At the r2SCAN meta-GGA level, Pr2O2S (praseodymium oxysulphide) [P-3m1] shows a volume of 18.5 Å³ per atom.
At the r2SCAN+rVV10 with HSE06 band edges level, MoTe2 on MgPSe3 (remark: this method failed a lab check: barrier for holes) shows a hole barrier from the lower sheet into the upper of -1.541 eV.
At the GGA-PBEsol level, U2N2Te [P-3m1] shows a lowest optical phonon at the zone centre (negative if imaginary) of 101.7 cm⁻¹.
According to r2SCAN+rVV10, Cs2ReBr6 [Fm-3m] has a volume of 33.4 Å³ per atom.
According to r2SCAN+rVV10 with HSE06 band edges, the Ba3SiO5(110) (I4/mcm)/Sr2Sn(100) (Pnma) interface has a valence offset (film less substrate) of -3.39 eV and a conduction offset (film less substrate) of 1.02 eV.
At the r2SCAN+U level, YCrF5 [P21/c] shows an energy above hull of 94 meV/atom and a density of 3.27 g/cm³.
At the r2SCAN+rVV10 level, C20H28N4NiO14 [P-1] shows an electron mass (at 22° from a) of 5.9 m_e and an electron mass (at 19° from b) of 22 m_e.
According to r2SCAN+rVV10, PtPdSr6 [Amm2] has a states at the Fermi level per eV per atom of its element (Sr 4d) of 0.42, a states at the Fermi level per eV per atom of its element (Pd 4d) of 0.051 and a states at the Fermi level per eV per atom of its element (Pt 5d) of 0.066.
At the r2SCAN meta-GGA level, In4Al3P6Bi [Cm] (remark: doubtful) shows a static permittivity of 12.6.
At the r2SCAN meta-GGA level, Zn8Ag3 [C2/m] shows an interband ε2 (3 eV) of 8.8 and an interband ε2 (5 eV) of 2.4.
At the r2SCAN meta-GGA level, the (1-20) surface of Zr3Lu4O12 [P-1] shows a surface energy of 1.15 J/m².
According to HSE06 hybrid DFT, Ag2AsPSe2 [Pmn21] (superlattice, 2/2 stacking) has a calculated band gap of 0.00 eV.
At the r2SCAN+U level, Ag2GaCrF8 [Cmmm] shows a field gradient Vzz (Ag) of -6.18 ×10²¹ V/m², a field gradient's asymmetry (Ag) of 0.10, a field gradient Vzz (Ga) of -9.22 ×10²¹ V/m², a field gradient's asymmetry (Ga) of 0.64, a quadrupole coupling size (Ga) of 38.1 MHz and a highest NQR line (Ga) of 20.3 MHz.
At the PET-OMat-S (machine-learned potential) level, Au4Cu5Zn [C2/m] shows an energy of formation of -0.08 eV per atom.
At the r2SCAN meta-GGA level, KMn5Se8 [C2/m] shows a nearest neighbours (Mn–Se) of 2.53 Å and a nearest neighbours (K–Se) of 3.47 Å.
According to r2SCAN meta-GGA, Ti2Mg3O7 [Cmc21] (remark: signs depend on the cell's orientation) has a piezoelectric strain coefficient (d15) of 11.5 pC/N, a piezoelectric strain coefficient (d24) of 55.6 pC/N, a piezoelectric strain coefficient (d31) of -3.8 pC/N, a piezoelectric strain coefficient (d32) of 4.3 pC/N and a piezoelectric strain coefficient (d33) of 7.4 pC/N.
At the r2SCAN+rVV10 level, melt-quenched amorphous Zn0.56In0.24Si0.2O1.32 (remark: a learned potential made the glass; this method failed its lab check; its conductivities tend to be low) shows a Allen-Feldman thermal conductivity at 300 K of 0.685 W/(m K) and a thermal diffusivity at 300 K of 0.276 mm²/s.
At the r2SCAN+rVV10 with HSE06 band edges level, P3221 SiO2(10-11) on Cmcm InI(010), fit 2 shows a valence offset (film less substrate) of -4.70 eV and a conduction offset (film less substrate) of 1.75 eV.
According to r2SCAN+rVV10, CdBF4I [C2/m] has an energy above hull of 56 meV/atom, a cohesive energy of 4.23 eV/atom, a density of 4.18 g/cm³ and a formation energy with spin-orbit coupling of -2.426 eV/atom.
At the r2SCAN meta-GGA level, Pd6ZrSc5 [Immm] shows a plasma frequency of 5.32 eV, a rms Fermi velocity of 5.24 ×10⁵ m/s, a resistivity times mean free path of 9.84 ×10⁻¹⁶ Ω m², a lowest plasma frequency of 4.96 eV, a highest plasma frequency of 5.54 eV and a resistivity times mean free path along best axis of 9.17 ×10⁻¹⁶ Ω m².
According to r2SCAN meta-GGA, AgCu2NiSc4 [R-3m] has an interband ε2 (3 eV) of 8.6 and an interband ε2 (5 eV) of 7.1.
At the DFT-LDA level, Bi2O2Se (bismuth oxyselenide) [I4/mmm] (ε_biax = +2% in the (100) plane) shows a lowest optical phonon at the zone centre (negative if imaginary) of -25.24 cm⁻¹.
At the r2SCAN meta-GGA level, the (100) surface of HfSi2O6 [C2/c] shows a surface energy of 1.12 J/m².
At the r2SCAN meta-GGA level, Mg7SCl12 [R-3] shows a mean electron mass of 0.39 electron masses.
At the r2SCAN with HSE06 band edges level, a missing phosphorus atom (v(P)) in Ba3Si4P6 [P21/m] (4f site at (0.29, 0.0, 0.18), at the chemical potential limit giving the lowest defect formation energy) shows a formation energy with Fermi level at valence band top (charge +3) of 0.67 eV, a formation energy with Fermi level at valence band top (charge +2) of 0.74 eV, a formation energy with Fermi level at valence band top (charge +1) of 0.63 eV and a formation energy with Fermi level at valence band top (charge 0) of 1.71 eV.
At the r2SCAN meta-GGA level, B20 manganese silicide [P213] shows a states at the Fermi level of 0.25 per eV per atom.
At the r2SCAN meta-GGA level, TiHfCAs [P63mc] shows a mean Bader basin volume (Hf) of 12.3 Å³, a mean Bader basin volume (Ti) of 9.2 Å³, a mean Bader basin volume (C) of 14.6 Å³ and a mean Bader basin volume (As) of 22.2 Å³.
According to MS-PBEl, In3Sb2As [I4/mmm] (+1.6% [110] uniaxial strain) has a calculated band gap of 0.00 eV.
At the r2SCAN + SOC level, electron carriers in Sr3SiO [Imma] (remark: The undoped crystal's own electrons and holes change the coefficient by 10 μV/K or more up to 10¹⁸ per cm³ at 600 K and up to 10¹⁹ at 900 K, and the second set's often at heavier doping and lower temperature too. Those values hang on the gap, and on giving electrons and holes the same relaxation time. r2SCAN usually makes a gap too narrow. HSE06 gives these bands a gap of 0.58 eV) shows a highest power factor over relaxation time (300 K) of 4.3 ×10¹⁰ W/(m K² s), a highest power factor over relaxation time (600 K) of 12 ×10¹⁰ W/(m K² s) and a highest power factor over relaxation time (900 K) of 21 ×10¹⁰ W/(m K² s).
According to r2SCAN meta-GGA, Al2NbTi5 [I4/mmm] has a states at the Fermi level of 0.70 per eV per atom.
At the r2SCAN+rVV10 level, Rb3Bi3US8 [R-3m] shows an electrons per atom (filled shells, Rb 4p) of 6.0, a band centre from the valence band top (filled shells, Rb 4p) of -11.43 eV, an electrons per atom (filled shells, Bi 6s) of 2.0, a band centre from the valence band top (filled shells, Bi 6s) of -10.51 eV, an electrons per atom (filled shells, Bi 6p) of 2.1 and an electrons per atom (filled shells, U 6d) of 2.4.
At the r2SCAN meta-GGA level, RhCo2Nb [P4/mmm] shows a plasma frequency of 4.25 eV, a rms Fermi velocity of 3.65 ×10⁵ m/s, a resistivity times mean free path of 12.0 ×10⁻¹⁶ Ω m², a lowest plasma frequency of 4.05 eV, a highest plasma frequency of 4.35 eV and a resistivity times mean free path along best axis of 11.3 ×10⁻¹⁶ Ω m².